Computed values

r2SCAN meta-GGA predicts that the Cu–Ga antisite pair in copper(I) gallium oxide (space group Pna21, orthorhombic) (charge: 0) has a formation energy of a close antisite pair of 0.50 eV.
r2SCAN+rVV10 gives MgHg3O4 (space group C2, monoclinic) an E_f of -1.0 eV per atom.
r2SCAN meta-GGA predicts that NbNiRhCu (space group I-4m2, tetragonal) has an average Bader charge of Nb of 1.33 e, an average Bader charge of Ni of -0.33 e, an average Bader charge of Rh of -0.83 e and an average Bader charge of Cu of -0.18 e.
r2SCAN meta-GGA predicts that Mg4CdS5 (space group P3m1) has a wavenumber of the most intense Raman band of 63 1/cm, a % of total integrated Raman intensity in the dominant peak of 34, a scattering efficiency of the strongest Raman line of 38 ×10⁻⁹ per cm per sr, a combined scattering efficiency of all Raman-active modes of 110 ×10⁻⁹ per cm per sr and an orientationally averaged clamped-ion permittivity of 4.05.
r2SCAN meta-GGA gives Hf5C4N (space group R-3m, rhombohedral) a bulk modulus of 250 GPa.
r2SCAN+rVV10 predicts that ZnSi2O5 (space group P21) has an atomic volume of 13 Å³/atom.
HSE06 hybrid DFT predicts that a neutral P vacancy (VP) (next to 1 Nb and 5 Ta) in Ta4NbWP6 (space group Imm2, orthorhombic) (36-atom host supercell, chemical potentials taken from the elemental phases) (remark: doubtful: it includes the strain energy of another functional's geometry) has a ΔEf of 4.9 eV.
r2SCAN meta-GGA gives Mg3MoO6 (space group R-3, rhombohedral) (temperature: 300) a c-axis κ_lat at 300 K from first-principles Boltzmann transport (r²SCAN) of 3.06 W/(m K).
r2SCAN meta-GGA gives Ir-193 Mossbauer data on Sc2IrAl3 (space group R-3m, rhombohedral) a δ(Ir) relative to metallic Ir of 0.50 mm/s.
DFT (PBEsol) gives Ag2YGaGeO6 (space group C2) an atomic volume of 14 Å³/atom.
r2SCAN meta-GGA gives MgZn3O4 (space group Cm, monoclinic) (for T = 300 K) a median phonon MFP for thermal transport of 120 nm, a median group velocity of heat-carrying phonons of 2.8 km/s and a thermal-conductivity-weighted median phonon lifetime of 39 ps.
r2SCAN+rVV10 predicts that R-3m RbErS2(10-14) on R3m InGaZnO4(11-20) has a W_sep of 1.53 J m-2, a minimum distance across the interface d_min of 2.19 angstrom and an interface dipole (ID) of -1.47 eV.
r2SCAN+U gives LaInMo2O8 (space group P-3m1, trigonal) an E_f of -2.3 eV per atom.
evGW0@r2SCAN gives Bi2TaNbO8 (space group P2) a calculated electronic band gap of 3.6 eV.
HSE06 hybrid DFT predicts that the neutral O interstitial (O_i) in CaSn2Sb (space group P4/mmm, tetragonal) (32-atom simulation cell) has a N(E) within ~0.4 eV of EF of 0.411 states/eV per atom.
r2SCAN meta-GGA gives a (0 0 1)-oriented Zr2NiPdCu2In2 surface (space group P-4m2, tetragonal) (terminated by PdCu over ZrIn) a work function Φ of 4.4 eV.
r2SCAN meta-GGA gives Mg2Cu4Al3 (space group Cmce, orthorhombic) a shortest Cu–Al bond length of 2.44 angstrom and a shortest Mg–Cu bond length of 2.73 angstrom.
r2SCAN meta-GGA predicts that GdPt2In (space group P63/mmc, hexagonal) has a magnetic moment of 1.8 μB/atom.
HSE06 hybrid DFT predicts that OsGaAl (space group Fdd2, orthorhombic) has a calculated Eg (direct) of 1.69 eV and a bandgap calculated with spin–orbit coupling (SOC) of 1.12 eV.
r2SCAN+rVV10 gives NaHgSb (space group P63mc, hexagonal) an electric field gradient Vzz at Na of 0.27 ×10²¹ V/m², a ηQ(Na) of 0.00, a magnitude of the Na quadrupole coupling constant of 0.690 MHz, a highest NQR transition frequency for Na of 0.345 MHz, an electric field gradient Vzz at Sb of -1.59 ×10²¹ V/m² and a ηQ(Sb) of 0.00.
r2SCAN+rVV10 predicts that C10H2I2O2S2 (space group P21/c, monoclinic) has a CBM effective mass of 3.50 m_0.
r2SCAN+rVV10 gives C28H24Cd2N6O12 (space group P-1) an atomic volume of 10 Å³/atom.
HSE06+SOC predicts that electron transport in Sr2La2MgTi3O12 (space group P1, triclinic) has a (S²σ/τ)_max at T = 300 K of 7.7 ×10¹⁰ W/(m K² s), a (S²σ/τ)_max at T = 600 K of 15 ×10¹⁰ W/(m K² s) and a (S²σ/τ)_max at T = 900 K of 21 ×10¹⁰ W/(m K² s).
r2SCAN+SOC predicts that holes in BaZnO2 (space group Cmcm) has a Seebeck coefficient (1e+18 cm⁻³ doping, 600 K) of 738 μV K⁻¹, a Seebeck coefficient (1e+19 cm⁻³ doping, 600 K) of 540 μV K⁻¹, a Seebeck coefficient (1e+20 cm⁻³ doping, 600 K) of 342 μV K⁻¹ and a Seebeck coefficient (1e+21 cm⁻³ doping, 600 K) of 151 μV K⁻¹.
r2SCAN meta-GGA gives BaPd8P4 (space group I4/m) a bulk modulus of 133 GPa.
r2SCAN meta-GGA gives Hf2WFe5B2 (space group P4/mbm, tetragonal) a magnetic moment of 0.0 μB/atom.
r2SCAN meta-GGA gives Cs3Rb3Au4I2 (space group C2/m) a CBM effective mass of 0.54 m_0.
DFT (PBEsol) predicts that Ti4Fe4Co3IrIn4 (space group P-43m, cubic) has a N(E) within ~0.4 eV of EF of 0.530 states/eV per atom and a ΔE_mix vs. F-43m TiFeIrIn and F-43m TiFeCoIn of 3.216 meV atom⁻¹.
r2SCAN meta-GGA gives K2Cu2GeS4 (space group P2/c, monoclinic) an electronic part of the relative permittivity (εel) of 5.20, a lattice contribution to the static dielectric constant of 5.66, a refractive index n of 2.28, a birefringence δ of 0.376, a R (below Eg) of 0.152 and an electronic polarizability αe of 27.0 Å³ per formula unit.
r2SCAN+rVV10 predicts that In3SbSe2 (space group I4/mmm, tetragonal) has a free-carrier plasma energy without interband screening of 5.53 eV, a lowest bare plasma energy over all polarisations of 4.51 eV, a lowest plasmon energy ħω_pl of 14.36 eV, a solar absorptance at zero transmittance of 45 %, a T_vis of a 10 nm film of 28 % and a width of the hyperbolic region of 0.00 eV.
r2SCAN meta-GGA predicts that Sc4NiCu2Zn (space group R-3m) has a density of states at the Fermi energy of 0.56 per eV per atom.
r2SCAN meta-GGA predicts that silver bismuth tungstate (space group I-4, tetragonal) has a bulk modulus of 90 GPa.